Calculated properties

Calculations on Na5AgAs2 (space group P63/mmc) with r2SCAN+rVV10 yield a V_zz at the Ag nucleus of -24.1 ×10²¹ V/m², a η_Q(Ag) of 0.00, a V_zz at the As nucleus of 5.45 ×10²¹ V/m², a η_Q(As) of 0.00, a size of the As NMR quadrupolar coupling C_Q of 41.0 MHz and a position of the highest-frequency peak in the arsenic NQR spectrum of 20.5 MHz.
Calculations on KYHP3O10 (space group P-1) with r2SCAN meta-GGA yield a V_zz at the H nucleus of 2.28 ×10²¹ V/m², a η_Q(H) of 0.14, a size of the H NMR quadrupolar coupling C_Q of 0.157 MHz and a position of the highest-frequency peak in the hydrogen NQR spectrum of 0.123 MHz.
With r2SCAN meta-GGA, we obtain for AgHfO(PO4) (space group C2/c) a V_zz at the P nucleus of -0.56 ×10²¹ V/m² and a η_Q(P) of 0.86.
With r2SCAN meta-GGA, we obtain for ScZn4 (space group I4/mmm) a V_zz at the Sc nucleus of 2.58 ×10²¹ V/m², a η_Q(Sc) of 0.00, a size of the Sc NMR quadrupolar coupling C_Q of 13.7 MHz and a position of the highest-frequency peak in the scandium NQR spectrum of 2.94 MHz.